Calculated properties

According to DFT (PBEsol), UCuGe [P-6m2] has a unit cell volume of 54.99 Å³ and a number of atoms in the cell of 3.

According to SevenNet-0 (machine-learned potential), Sc2Al2C2Si [R3m] has a unit cell volume (hexagonal axes) of 337.3 Å³ and a number of atoms in the cell of 21.

At the PET-OMAD-S (machine-learned potential) level, SnSi4C3Ge2 [P3m1] shows a unit cell volume of 152.3 Å³, a number of formula units Z of 1 and a volume per atom of 15.23 Å³.

According to HSE06+D3(BJ), Al5N4 [R-3m] has a unit cell volume (hexagonal axes) of 238.1 Å³, a number of formula units Z of 3 and a volume per atom of 8.819 Å³.